{"formula": "Li3Mg2BiO6", "sg": "C2/m", "xc": "HSE06", "lowest optical phonon frequency at Γ (imaginary shown as negative) [cm^-1]": 130.7}
{"formula": "Pd4SnAs", "sg": "Pnma", "xc": "r2SCAN", "density of states at the Fermi energy [per eV per atom]": 0.29}
{"formula": "CaPdZn2Ge (calcium palladium zinc germanide)", "sg": "Imm2, orthorhombic", "xc": "r2SCAN", "reflectance at a wavelength of 450 nm [%]": 50, "reflectance at a wavelength of 550 nm [%]": 56, "reflectance at a wavelength of 633 nm [%]": 62, "reflectance at a wavelength of 650 nm [%]": 63}
{"formula": "BaSr2GaO4F", "sg": "I4/mcm, tetragonal", "xc": "r2SCAN", "max. polar LO freq. [cm^-1]": 678}
{"formula": "SrGe2P2", "sg": "R-3m", "xc": "r2SCAN+rVV10", "per-axis rms displacement of Sr atoms from equilibrium at 298 K [angstrom]": 0.091, "per-axis rms displacement of Ge atoms from equilibrium at 298 K [angstrom]": 0.095, "per-axis rms displacement of P atoms from equilibrium at 298 K [angstrom]": 0.086}
{"formula": "AgHg2BS4", "sg": "Pmn21, orthorhombic", "case": "sulfur on the mercury site", "xc": "r2SCAN with HSE06 band edges", "remark": "further charges may be stable", "number of unpaired electrons in the +2 charge state": 0.00, "number of unpaired electrons in the +1 charge state": 1, "number of unpaired electrons in the 0 charge state": 0.00}
{"formula": "BaSr2WO6", "sg": "P21/c", "xc": "r2SCAN", "electron effective mass m* [m_e]": 0.97}
{"formula": "CsCl-type IrAl", "case": "at 16 GPa", "xc": "vdW-DF-cx", "volume [Å^3/atom]": 13}
{"formula": "Y-Ni-Al compound YNi3Al2", "sg": "P6/mmm, hexagonal", "xc": "r2SCAN", "interband contribution to ε_2 at 0.5 eV": 62, "interband contribution to ε_2 at 0.75 eV": 42, "interband contribution to ε_2 at 1 eV": 26, "interband contribution to ε_2 at 1.25 eV": 19, "interband contribution to ε_2 at 1.5 eV": 16, "interband contribution to ε_2 at 2 eV": 8.5}
{"formula": "Au-Zn-Al compound Au2ZnAl", "sg": "C2/m, monoclinic", "xc": "r2SCAN", "real part of the dielectric constant at a wavelength of 633 nm": -18, "optical dielectric constant (imaginary part, 633 nm)": 29}
{"formula": "HfNb3CN3", "sg": "P3m1, trigonal", "xc": "SevenNet-l3i5 (machine-learned potential)", "lowest optical phonon frequency at Γ (imaginary shown as negative) [cm^-1]": 91.16}
{"formula": "NbFe4Zn", "sg": "F-43m", "xc": "r2SCAN", "density of states at the Fermi energy [per eV per atom]": 0.41}
{"formula": "C14 HfAl2", "sg": "P63/mmc, hexagonal", "xc": "revPBE", "E_form [eV/atom]": -0.4}
{"formula": "Ni-Sn compound NiSn2", "sg": "Pnnm, orthorhombic", "xc": "HSE06", "remark": "doubtful: it relaxed to a cell whose proportions differ from the given one's by over 8%", "lowest optical phonon frequency at Γ (imaginary shown as negative) [cm^-1]": 59.93}
{"formula": "MgS (magnesium sulfide)", "sg": "F-43m, cubic", "experiment": "MgS (Fm-3m): bulk modulus 78.9 GPa", "xc": "r2SCAN", "incompressibility [GPa]": 61}
{"formula": "KAlTe2 (potassium aluminum telluride)", "sg": "I4/mcm, tetragonal", "xc": "r2SCAN+rVV10", "distance to the convex hull [meV per atom]": 0.0, "cohesion energy [eV/atom]": 3.37, "theoretical density [g cm⁻³]": 4.21, "spin-orbit-corrected formation energy per atom [eV/atom]": -0.945}
{"formula": "Re-Tc compound ReTc", "sg": "P-6m2, hexagonal", "xc": "r2SCAN", "bare intraband plasma frequency ħω_p [eV]": 7.46, "lowest unscreened intraband plasma energy over electric-field directions [eV]": 7.28, "energy of the lowest plasmon mode [eV]": 10.80, "solar absorptance of an opaque sample [%]": 32, "luminous transmittance of a 10 nm thick film [%]": 13, "spectral extent of optical hyperbolicity [eV]": 0.00}
{"formula": "monoclinic Cu2GeS3(010) on top of cubic Si(100), lattice match 2", "xc": "r2SCAN+rVV10", "work of separation [J/m^2]": 1.55, "minimum interfacial distance [angstrom]": 2.17, "dipole potential step across the interface [eV]": 0.407}
{"formula": "Au-Ga compound AuGa", "sg": "Pnma, orthorhombic", "xc": "PBEsol", "magnetization M [μB/atom]": 0.0}
{"formula": "Ta-Mo-Zn compound Ta2MoZn", "sg": "P4/mmm, tetragonal", "xc": "r2SCAN", "remark": "metallic, and in good metals electrons carry most of the heat", "Wiedemann–Franz electronic thermal conductivity at room temperature [W/m·K]": 42, "K/μ": 2.07, "speed of longitudinal sound waves [km/s]": 4.97, "transverse elastic wave velocity v_t [km/s]": 2.70, "mean sound speed [km/s]": 3.01, "θ_Debye [K]": 353, "κ_ph,min [W/m·K]": 0.90}
{"formula": "Fe-Ir-Rh compound FeIr2Rh", "sg": "I4/mmm, tetragonal", "case": "(100) face, 5.7 Å film", "xc": "PBEsol+DMFT", "largest paramagnetic-state d-shell local moment at long times [μB]": 2.595, "max. instantaneous d moment [μB]": 2.818}
{"formula": "CsYSeS", "sg": "P63mc, hexagonal", "xc": "r2SCAN+rVV10", "E_form [eV/atom]": -2.1}
{"formula": "CdGa2Te2Se2", "sg": "C2, monoclinic", "xc": "r2SCAN+rVV10", "second-order elastic constant C44 [GPa]": 29.9, "second-order elastic constant C55 [GPa]": 15.2, "second-order elastic constant C66 [GPa]": 27.2, "second-order elastic constant C15 [GPa]": -1.9, "second-order elastic constant C25 [GPa]": -0.2, "second-order elastic constant C35 [GPa]": 0.6}
{"formula": "TbCoH6 (terbium cobalt hydride)", "sg": "R-3m, rhombohedral", "xc": "r2SCAN", "Tb 5d orbital occupancy per atom": 1.8, "occupied Tb 5d band center relative to the valence band maximum [eV]": -3.18, "Co 3d orbital occupancy per atom": 7.9, "occupied Co 3d band center relative to the valence band maximum [eV]": -1.13, "H 1s orbital occupancy per atom": 1.2, "occupied H 1s band center relative to the valence band maximum [eV]": -3.47}
{"formula": "Co-Be compound CoBe8", "sg": "I4/mmm, tetragonal", "xc": "r2SCAN", "E_form [eV/atom]": -0.1}
{"formula": "ZnMn(SeO4)2", "sg": "I-4m2, tetragonal", "xc": "r2SCAN+U", "O 2p orbital occupancy per atom": 4.9, "occupied O 2p band center relative to the valence band maximum [eV]": -3.12}
{"formula": "Ba-Pt-In compound Ba3Pt2In3", "sg": "Cmcm, orthorhombic", "xc": "r2SCAN", "volume [Å^3/atom]": 31}
{"formula": "trigonal GaAsO4(01-12) with a cubic NiAl(110) overlayer", "xc": "r2SCAN+rVV10 with HSE06 band edges", "remark": "this method failed a lab check: a barrier's change between two metals on one substrate", "electron barrier height [eV]": 0.799, "hole barrier height [eV]": 4.51}
{"formula": "Mg-Ag-Sn compound MgAgSn2", "sg": "P4/mmm, tetragonal", "xc": "r2SCAN", "reflectance at a wavelength of 450 nm [%]": 74, "reflectance at a wavelength of 550 nm [%]": 75, "reflectance at a wavelength of 633 nm [%]": 67, "reflectance at a wavelength of 650 nm [%]": 65}
{"formula": "PbFCl-type BaHBr(001) on top of orthorhombic Te2SO7(010)", "xc": "r2SCAN+rVV10", "work of separation [J/m^2]": 0.239, "minimum interfacial distance [angstrom]": 2.81, "dipole potential step across the interface [eV]": 0.615}
{"formula": "La-Cu-Zn compound LaCuZn", "sg": "Pnma, orthorhombic", "xc": "r2SCAN", "spectral extent of optical hyperbolicity [eV]": 0.00, "interband ε_2 averaged over 800–2500 nm": 53}
{"formula": "NaAcTe2O8", "sg": "I-4, tetragonal", "xc": "r2SCAN", "calculated E_g^dir [eV]": 3.10, "calculated SOC-corrected band gap [eV]": 3.07}